{"compound": "TiS3", "space_group": "P2_1/m", "method": "r2SCAN+rVV10", "hydrostatic pressure coefficient of the energy gap [meV/GPa]": 7.0, "theoretical dE_g/d ln V [eV]": -0.28, "theoretical direct-gap volume deformation potential aV [eV]": -0.56, "B [GPa]": 39.3}